Computed values

AgInTeS4 (Imma) by r²SCAN -> electron effective mass for density of states calculations 0.51 mₑ, effective conduction band density of states (300 K) 9.1e+18 cm⁻³, energy separation between the two lowest conduction bands 1.06 eV, effective mass (holes) 1.6 mₑ, density-of-states mass md* for holes 6.8 mₑ, effective density of states in the valence band at room temperature 4.5e+20 cm⁻³
Sn₃P₄ (C2/m, no. 12) by HSE06 -> calculated band gap 0.00 eV
V₃SiS₆ (P6₃/mcm, no. 193) by r²SCAN -> bulk modulus K 69 GPa
ZrNi2Pd (P4/mmm) by r²SCAN -> ε2 at 3 eV excluding the intraband (Drude) term 28, ε2 at 5 eV excluding the intraband (Drude) term 9.7